At the r2SCAN+rVV10 level, Ca(111) on Ti-ended Ti2AlN(0001) (211 MAX structure) shows a W_sep of 2.34 J/m², an interfacial work of adhesion (bounded above by 2γ of the metal) of 1.12 J/m², a Young–Dupré contact angle of 0 deg and an interfacial separation of 2.85 angstrom.
According to r2SCAN+rVV10, Cmcm Fe3Al2Si4(001) on P63/mmc GaS(0001) (remark: this method failed a lab check: work of separation) has a W_sep of 1.16 J/m².
According to r2SCAN+rVV10, the hexagonal Ti2GaC (0001)/orthorhombic PtSi (100) interface has a W_sep of 4.42 J/m², a minimum distance across the interface d_min of 2.38 angstrom and an interfacial contact potential of -0.281 eV.
According to r2SCAN+rVV10, the cubic GaN (100)/stannite Cu2CdGeTe4 (001) interface has a W_sep of 1.61 J/m², a minimum distance across the interface d_min of 1.86 angstrom and a potential step due to the interface dipole of 0.28 eV.
According to r2SCAN+rVV10, the hexagonal Tb (10-11)/orthorhombic YSi (001) interface has a W_sep of 2.02 J/m², a minimum distance across the interface d_min of 2.80 angstrom and an interfacial contact potential of 0.0663 eV.
According to r2SCAN+rVV10, the body-centered tetragonal In (110)/tetragonal TiAl3 (101) interface has a W_sep of 2.24 J/m², a minimum distance across the interface d_min of 2.77 angstrom and an interfacial contact potential of -0.351 eV.